First-principles data

PBEsol+DMFT predicts that CuCoRuTi3 (space group P4mm) has an electronic specific-heat coefficient γ of 13.680 mJ/(mol K²). DFT-r2SCAN gives hexagonal Laves phase Mg2Ca an E_hull of 0.0 meV per atom, a cohesive energy Ec of 1.97 eV/atom, a density of states at the Fermi energy of 0.57 per eV per atom, a bare electronic specific heat coefficient γ of 3.99 mJ/(mol K²) and a ρ_calc of 1.74 g/cm³. r2SCAN+rVV10, harmonic predicts that LaHBr2 (space group P63/mmc) has a r2SCAN first phonon gap ω_top/ω_bottom (no gap = 1) of 3.68, a DFT-r2SCAN zero point energy of 60.0 meV per atom and a harmonic vibrational entropy at 298 K from r2SCAN of 128.8 J/(mol K). PET-OMAD-S (machine-learned potential) gives AlGa2P2As (space group Cm) a lowest ω_opt(Γ) (< 0 if imaginary) of 83.03 cm-1, a linear CTE α_avg (300 K) of 3.614 ×10⁻⁶ K⁻¹, an overall Grueneisen parameter (T = 300 K) of 0.464, an isobaric heat capacity Cp at T = 300 K of 132.30 J/(mol K) and a S_298.15 of 166.50 J/(mol K). DFT-r2SCAN predicts that Pt2Rh9Co (space group P4/mmm) has an E_hull of 32 meV per atom, a cohesive energy Ec of 5.43 eV/atom, a density of states at the Fermi energy of 1.19 per eV per atom, a bare electronic specific heat coefficient γ of 33.7 mJ/(mol K²), a ρ_calc of 13.76 g/cm³ and a formation energy E_f calculated with spin–orbit coupling (SOC) of -0.010 eV/atom. DFT-r2SCAN gives Mn3CoPd12 (space group P4/mmm) an E_hull of 15 meV per atom, a cohesive energy Ec of 4.24 eV/atom, a density of states at the Fermi energy of 0.81 per eV per atom, a bare electronic specific heat coefficient γ of 30.6 mJ/(mol K²) and a ρ_calc of 10.6 g/cm³. PBEsol+DMFT predicts that C15 Cr2Nb has an electronic specific-heat coefficient γ of 11.088 mJ/(mol K²). r2SCAN+U gives infinite-layer SrFeO2 (space group P4/mmm) a S_vib(50 K) of 5.2 J/(mol K), a S_vib(100 K) of 24.8 J/(mol K), a S_vib(200 K) of 65.2 J/(mol K), a S_vib(298 K) of 97.2 J/(mol K), a S_vib(600 K) of 161.2 J/(mol K) and a S_vib(1000 K) of 210.8 J/(mol K). DFT-r2SCAN predicts that Ga3CaBa (space group Cmcm) has an E_hull of 34 meV per atom, a cohesive energy Ec of 3.05 eV/atom, a density of states at the Fermi energy of 0.67 per eV per atom, a bare electronic specific heat coefficient γ of 7.90 mJ/(mol K²) and a ρ_calc of 4.57 g/cm³. DFT-r2SCAN predicts that RbNa2O4 (space group P1) has an E_hull of 57 meV per atom, a cohesive energy Ec of 3.07 eV/atom, a density of states at the Fermi energy of 0.38 per eV per atom, a bare electronic specific heat coefficient γ of 6.30 mJ/(mol K²) and a ρ_calc of 3.08 g/cm³. DFT-r2SCAN predicts that Mg2Ag3Al2 (space group C2/m) has an E_hull of 78 meV per atom, a cohesive energy Ec of 2.82 eV/atom, a density of states at the Fermi energy of 0.29 per eV per atom, a bare electronic specific heat coefficient γ of 4.69 mJ/(mol K²) and a ρ_calc of 5.80 g/cm³. PBEsol+DMFT gives Nb2C (space group P-3m1) an electronic specific-heat coefficient γ of 2.931 mJ/(mol K²). When NbC0.5 (alloy, orthorhombic) is measured, the Sommerfeld coefficient is 0.839 mJ/(mol K²). r2SCAN+rVV10 predicts that Ag2Te3Se4 (space group C2/c) has an E_hull of 88 meV per atom, a cohesive energy Ec of 2.71 eV/atom, a density of states at the Fermi energy of 0.35 per eV per atom, a bare electronic specific heat coefficient γ of 7.47 mJ/(mol K²), a ρ_calc of 6.08 g/cm³ and a formation energy E_f calculated with spin–orbit coupling (SOC) of 0.028 eV/atom. r2SCAN+rVV10 predicts that Ca3LaTe4 (space group Cmmm) has an E_hull of 33 meV per atom, a cohesive energy Ec of 4.48 eV/atom, a density of states at the Fermi energy of 0.29 per eV per atom, a bare electronic specific heat coefficient γ of 5.52 mJ/(mol K²), a ρ_calc of 4.95 g/cm³ and a formation energy E_f calculated with spin–orbit coupling (SOC) of -1.864 eV/atom. DFT-r2SCAN predicts that AuPdNb6 (space group Cmmm) has an E_hull of 87 meV per atom, a cohesive energy Ec of 5.84 eV/atom, a density of states at the Fermi energy of 0.89 per eV per atom, a bare electronic specific heat coefficient γ of 16.72 mJ/(mol K²), a ρ_calc of 10.26 g/cm³ and a formation energy E_f calculated with spin–orbit coupling (SOC) of -0.092 eV/atom. r2SCAN+rVV10 predicts that a-Ta0.55Hf0.27Zr0.1Nb0.08O2.31 (remark: a learned potential made the glass) has a vibrational entropy at 300 K of 2.44 k_B per atom and a zero-point energy per atom of 70.5 meV per atom. PBEsol+DMFT gives Nb3HfCN3 (space group P3m1) an electronic specific-heat coefficient γ of 10.096 mJ/(mol K²). r2SCAN+rVV10 gives SnY2As (space group R-3m) an E_hull of 92 meV per atom, a cohesive energy Ec of 5.07 eV/atom, a density of states at the Fermi energy of 0.32 per eV per atom, a bare electronic specific heat coefficient γ of 3.00 mJ/(mol K²), a ρ_calc of 5.76 g/cm³ and a formation energy E_f calculated with spin–orbit coupling (SOC) of -1.272 eV/atom. PBEsol+DMFT gives Pt3PdCo4 (space group Cm) (under +2.25% shear between [100] and [010]) an electronic specific-heat coefficient γ of 151.92 mJ/(mol K²). PBEsol+DMFT predicts that a (100)-oriented Ti5Te surface (space group Cmmm) (film 8.1 angstroms in thickness) has an electronic specific-heat coefficient γ of 26.412 mJ/(mol K²). r2SCAN+rVV10 gives CeYTe6 (space group Amm2) an E_hull of 4 meV per atom, a cohesive energy Ec of 4.09 eV/atom, a density of states at the Fermi energy of 0.32 per eV per atom, a bare electronic specific heat coefficient γ of 6.16 mJ/(mol K²), a ρ_calc of 6.73 g/cm³ and a formation energy E_f calculated with spin–orbit coupling (SOC) of -1.118 eV/atom. PBEsol+DMFT predicts that a (100)-oriented PdTa surface (space group P4/nmm) (film 4.9 angstroms in thickness) has an electronic specific-heat coefficient γ of 3.500 mJ/(mol K²). DFT-r2SCAN predicts that TlPuO (space group P4/nmm) has an E_hull of 1 meV per atom, a cohesive energy Ec of 4.72 eV/atom, a density of states at the Fermi energy of 0.87 per eV per atom, a bare electronic specific heat coefficient γ of 6.15 mJ/(mol K²), a ρ_calc of 11.7 g/cm³ and a formation energy E_f calculated with spin–orbit coupling (SOC) of -2.016 eV/atom. r2SCAN+rVV10 gives ThSe3 (space group P21/m) a S_vib(50 K) of 26.4 J/(mol K), a S_vib(100 K) of 67.2 J/(mol K), a S_vib(200 K) of 125.6 J/(mol K), a S_vib(298 K) of 162.8 J/(mol K), a S_vib(600 K) of 231.2 J/(mol K) and a S_vib(1000 K) of 282.0 J/(mol K). PBEsol+DMFT gives Co2FeNb2 (space group Immm) an electronic specific-heat coefficient γ of 38.195 mJ/(mol K²). PBEsol+DMFT predicts that hexagonal close-packed Ni (under uniaxial strain of +3% in the [0001] direction) has an electronic specific-heat coefficient γ of 27.75 mJ/(mol K²). As measured, unstrained Ni (Fm-3m) has a Sommerfeld coefficient of 7.02 mJ/(mol K²) (low temperature, low-temperature heat capacity). DFT-r2SCAN gives Fe2CoSn3 (space group Cmmm) an E_hull of 167 meV per atom, a cohesive energy Ec of 3.89 eV/atom, a density of states at the Fermi energy of 0.56 per eV per atom, a bare electronic specific heat coefficient γ of 7.86 mJ/(mol K²), a ρ_calc of 7.99 g/cm³ and a formation energy E_f calculated with spin–orbit coupling (SOC) of 0.086 eV/atom. DFT-r2SCAN gives Pd3Sr2GeSb4 (space group P-4m2) an E_hull of 76 meV per atom, a cohesive energy Ec of 3.66 eV/atom, a density of states at the Fermi energy of 0.34 per eV per atom, a bare electronic specific heat coefficient γ of 8.0 mJ/(mol K²), a ρ_calc of 7.21 g/cm³ and a formation energy E_f calculated with spin–orbit coupling (SOC) of -0.665 eV/atom. PBEsol+DMFT predicts that TiTa2N3 (space group Cm) has an electronic specific-heat coefficient γ of 11.214 mJ/(mol K²). r2SCAN+U gives CaYMn2O6 (space group Pmc21) an E_hull of 0.0 meV per atom, a density of states at the Fermi energy of 0.15 per eV per atom, a bare electronic specific heat coefficient γ of 3.5 mJ/(mol K²) and a ρ_calc of 5.14 g/cm³. r2SCAN+U predicts that CeAm2O4 (space group Pbam) has a density of states at the Fermi energy of 1.13 per eV per atom, a bare electronic specific heat coefficient γ of 18.69 mJ/(mol K²), a ρ_calc of 10.2 g/cm³ and a DOS at the Fermi level (SOC included) of 0.93 per eV per atom. PBEsol+DMFT gives Ba2MoWO6 (space group Fm-3m) an electronic specific-heat coefficient γ of 43.97 mJ/(mol K²).